hexagonal Y₄GeN₃ in P6₃/mmc, hexagonal
functional: r²SCAN
elastic constant (C11): 253 GPa
elastic constant (C12): 72.1 GPa
elastic constant (C13): 73.1 GPa
elastic constant (C33): 256 GPa
elastic constant (C44): 91.8 GPa

monoclinic Y₃CoRh in P2₁/m, monoclinic
functional: r²SCAN
elastic constant (C46): -0.8 GPa

trigonal Zr₄CP₂N in P3̄m1, trigonal
functional: r²SCAN
elastic constant (C11): 312 GPa
elastic constant (C12): 100 GPa
elastic constant (C13): 120 GPa
elastic constant (C33): 364 GPa
elastic constant (C44): 154 GPa
elastic constant (C14): -0.9 GPa

tetragonal ScVAu₄ in P4/mmm, tetragonal
functional: r²SCAN
elastic constant (C11): 163 GPa
elastic constant (C12): 133 GPa
elastic constant (C13): 102 GPa
elastic constant (C33): 251 GPa
elastic constant (C44): 67.7 GPa
elastic constant (C66): 101 GPa

triclinic CoSn(SO₄)₂ in P1̄, triclinic
functional: r²SCAN+U
elastic constant (C11): 87.4 GPa
elastic constant (C12): 47.8 GPa
elastic constant (C13): 37.5 GPa
elastic constant (C22): 126 GPa
elastic constant (C23): 55.9 GPa
elastic constant (C33): 103 GPa

trigonal IrAuSn₂ in P3̄m1, trigonal
functional: r²SCAN
elastic constant (C11): 163 GPa
elastic constant (C12): 109 GPa
elastic constant (C13): 74.1 GPa
elastic constant (C33): 275 GPa
elastic constant (C44): 41.5 GPa
elastic constant (C14): 6.6 GPa

monoclinic Ta₂Co₃Ni₂ in C2/m, monoclinic
functional: r²SCAN
elastic constant (C46): 0.6 GPa

orthorhombic AgPtGaO₄ in Imma, orthorhombic
functional: r²SCAN
elastic constant (C11): 204 GPa
elastic constant (C12): 113 GPa
elastic constant (C13): 127 GPa
elastic constant (C22): 294 GPa
elastic constant (C23): 153 GPa
elastic constant (C33): 209 GPa

tetragonal Zr₂TaZn in P4/mmm, tetragonal
functional: r²SCAN
remark: elastically unstable
elastic constant (C11): 121 GPa
elastic constant (C12): 153 GPa
elastic constant (C13): 98.5 GPa
elastic constant (C33): 122 GPa
elastic constant (C44): 65.7 GPa
elastic constant (C66): 58.7 GPa

D019 MgCd3 in P63/mmc
functional: r²SCAN
elastic constant (C11): 67.8 GPa
elastic constant (C12): 42.3 GPa
elastic constant (C13): 47.2 GPa
elastic constant (C33): 81.7 GPa
elastic constant (C44): 21.9 GPa
experiment: C11 59.2 GPa, C12 37.2 GPa, C13 29.7 GPa, C33 50 GPa, C44 10.2 GPa

monoclinic LaGa₂Al in C2/m, monoclinic
functional: r²SCAN
elastic constant (C46): -3.4 GPa

cubic Ta₂MnRu in Fm3̄m, cubic
functional: r²SCAN
elastic constant (C11): 419 GPa
elastic constant (C12): 186 GPa
elastic constant (C44): 97.8 GPa

orthorhombic MgTa₂O₆ in Pbcn, orthorhombic
functional: r²SCAN
elastic constant (C44): 92.1 GPa
elastic constant (C55): 102 GPa
elastic constant (C66): 80.7 GPa

tetragonal Zr₃Bi in I4̄, tetragonal
functional: r²SCAN
elastic constant (C16): 1.6 GPa

tetragonal TiCuGa₂ in P4/mmm, tetragonal
functional: r²SCAN
elastic constant (C11): 210 GPa
elastic constant (C12): 93.5 GPa
elastic constant (C13): 86.5 GPa
elastic constant (C33): 222 GPa
elastic constant (C44): 86.5 GPa
elastic constant (C66): 83.0 GPa

tetragonal CaIrAuGa₂ in P4/nmm, tetragonal
functional: r²SCAN
elastic constant (C11): 133 GPa
elastic constant (C12): 75.1 GPa
elastic constant (C13): 106 GPa
elastic constant (C33): 138 GPa
elastic constant (C44): 23.9 GPa
elastic constant (C66): 8.8 GPa

triclinic Na₄WO₅ in P1̄, triclinic
functional: r²SCAN
elastic constant (C45): 9.4 GPa
elastic constant (C46): -0.7 GPa
elastic constant (C56): -1.6 GPa

orthorhombic AgF₃ in Pnma, orthorhombic
functional: r²SCAN
elastic constant (C11): 39.1 GPa
elastic constant (C12): 3.6 GPa
elastic constant (C13): 13.7 GPa
elastic constant (C22): 64.5 GPa
elastic constant (C23): -12.1 GPa
elastic constant (C33): 27.1 GPa

Y3RhPt2InSn2 in Amm2
functional: r²SCAN
elastic constant (C11): 135 GPa
elastic constant (C12): 97.7 GPa
elastic constant (C13): 96.7 GPa
elastic constant (C22): 183 GPa
elastic constant (C23): 72.0 GPa
elastic constant (C33): 188 GPa

hexagonal MgTi₅Ga₃ in P6₃/mcm, hexagonal
functional: r²SCAN
elastic constant (C11): 226 GPa
elastic constant (C12): 89.3 GPa
elastic constant (C13): 41.4 GPa
elastic constant (C33): 239 GPa
elastic constant (C44): 67.6 GPa

orthorhombic Y₂FeO₅ in Pnma, orthorhombic
functional: r²SCAN+U
elastic constant (C11): 205 GPa
elastic constant (C12): 111 GPa
elastic constant (C13): 109 GPa
elastic constant (C22): 243 GPa
elastic constant (C23): 117 GPa
elastic constant (C33): 228 GPa

trigonal Ti₂Fe₄Ga₃ in P3̄m1, trigonal
functional: r²SCAN
elastic constant (C11): 238 GPa
elastic constant (C12): 79.0 GPa
elastic constant (C13): 46.5 GPa
elastic constant (C33): 296 GPa
elastic constant (C44): 38.1 GPa
elastic constant (C14): 27.9 GPa

Zr3Pd4Bi2Sb2 in I-42m
functional: r²SCAN
elastic constant (C11): 150 GPa
elastic constant (C12): 84.2 GPa
elastic constant (C13): 83.5 GPa
elastic constant (C33): 152 GPa
elastic constant (C44): 47.1 GPa
elastic constant (C66): 52.9 GPa

YP5O14 in Pnma
functional: r²SCAN
elastic constant (C44): 26.5 GPa
elastic constant (C55): 32.5 GPa
elastic constant (C66): 52.4 GPa

orthorhombic CaRh₅P₂ in Immm, orthorhombic
functional: r²SCAN
elastic constant (C11): 250 GPa
elastic constant (C12): 120 GPa
elastic constant (C13): 130 GPa
elastic constant (C22): 341 GPa
elastic constant (C23): 160 GPa
elastic constant (C33): 229 GPa

spinel Y₂MgS₄ in Fd3̄m, cubic
functional: r²SCAN
elastic constant (C11): 92.7 GPa
elastic constant (C12): 53.5 GPa
elastic constant (C44): 32.8 GPa

rhombohedral ZnIn₂SnF₆ in R3̄, rhombohedral
functional: r²SCAN
elastic constant (C11): 65.0 GPa
elastic constant (C12): 41.4 GPa
elastic constant (C13): 29.2 GPa
elastic constant (C33): 101 GPa
elastic constant (C44): 16.9 GPa
elastic constant (C14): 5.4 GPa

tetragonal Ni₇SbP₂ in I4/mmm, tetragonal
functional: r²SCAN
elastic constant (C11): 301 GPa
elastic constant (C12): 145 GPa
elastic constant (C13): 141 GPa
elastic constant (C33): 299 GPa
elastic constant (C44): 83.8 GPa
elastic constant (C66): 24.3 GPa

cubic NbVMn₄ in F4̄3m, cubic
functional: r²SCAN
elastic constant (C11): 198 GPa
elastic constant (C12): 48.2 GPa
elastic constant (C44): 86.2 GPa

tetragonal SrRuO₄ in I4₁/a, tetragonal
functional: r²SCAN
elastic constant (C11): 120 GPa
elastic constant (C12): 65.7 GPa
elastic constant (C13): 47.8 GPa
elastic constant (C33): 103 GPa
elastic constant (C44): 23.6 GPa
elastic constant (C66): 40.8 GPa

rhombohedral ordered Mg₀.₈Zn₀.₂Se in R3m, rhombohedral
functional: r²SCAN+rVV10
elastic constant (C11): 84.3 GPa
elastic constant (C12): 40.2 GPa
elastic constant (C13): 35.1 GPa
elastic constant (C33): 92.1 GPa
elastic constant (C44): 15.5 GPa
elastic constant (C14): -7.6 GPa

orthorhombic BaZnF₄ in Pnma, orthorhombic
functional: r²SCAN
elastic constant (C11): 87.3 GPa
elastic constant (C12): 62.3 GPa
elastic constant (C13): 33.5 GPa
elastic constant (C22): 136 GPa
elastic constant (C23): 41.7 GPa
elastic constant (C33): 70.4 GPa